Calculated properties

LiTlHfF₆ [P-31c] | r2SCAN meta-GGA | mean Bader charge (Li) 0.92 e | mean Bader charge (Tl) 0.93 e | mean Bader charge (Hf) 2.89 e | mean Bader charge (F) -0.79 e
La₂Cu₃Zn₄Ga [P-4m2] | r2SCAN meta-GGA | mean Bader charge (La) 1.51 e | mean Bader charge (Cu) -0.54 e | mean Bader charge (Zn) -0.25 e | mean Bader charge (Ga) -0.39 e
Cs₃BaPb₂Br₉ [P-3m1] | r2SCAN+rVV10 | mean Bader charge (Cs) 0.89 e | mean Bader charge (Ba) 1.54 e | mean Bader charge (Pb) 1.20 e | mean Bader charge (Br) -0.73 e
Cs₂PdSe₈ [I4₁/acd] | r2SCAN+rVV10 | mean Bader charge (Cs) 0.82 e | mean Bader charge (Pd) 0.08 e | mean Bader charge (Se) -0.21 e
Ag₄SbSe₄ [C2/m] | r2SCAN+rVV10 | mean Bader charge (Ag) 0.31 e | mean Bader charge (Sb) 1.04 e | mean Bader charge (Se) -0.57 e
LaZn₂Ge₂ [I4/mmm] | r2SCAN meta-GGA | mean Bader charge (La) 1.46 e | mean Bader charge (Zn) 0.14 e | mean Bader charge (Ge) -0.87 e
K2Zn3SnAs4 [Cm] | r2SCAN+rVV10 | mean Bader charge (K) 0.77 e | mean Bader charge (Zn) 0.54 e | mean Bader charge (Sn) 0.77 e | mean Bader charge (As) -0.98 e
Y₆In₂N [Fm-3m] | r2SCAN meta-GGA | mean Bader charge (Y) 1.26 e | mean Bader charge (In) -2.38 e | mean Bader charge (N) -2.14 e
VOBr₂ [Immm] | r2SCAN+U+rVV10 | mean Bader charge (V) 1.95 e | mean Bader charge (O) -1.03 e | mean Bader charge (Br) -0.46 e
RaEuSi₄N₇ [P6₃mc] | r2SCAN meta-GGA | mean Bader charge (Ra) 1.51 e | mean Bader charge (Eu) 1.98 e | mean Bader charge (Si) 3.12 e | mean Bader charge (N) -2.28 e
La₆In₂Ge [P-62m] | r2SCAN meta-GGA | mean Bader charge (La) 0.94 e | mean Bader charge (In) -1.79 e | mean Bader charge (Ge) -2.03 e
Nb₈Al [Fmmm] | r2SCAN meta-GGA | mean Bader charge (Nb) 0.01 e | mean Bader charge (Al) -0.11 e